Computed values

Crystal, Symmetry, Theory, Remark, Frequency of the most unstable phonon mode [1/cm], Frequency of the highest phonon mode [1/cm], Highest longitudinal-optic mode frequency at the Brillouin zone centre [1/cm]
BaZrV2O8, P-3m1, r2SCAN meta-GGA, has imaginary modes, -40, 1006, 988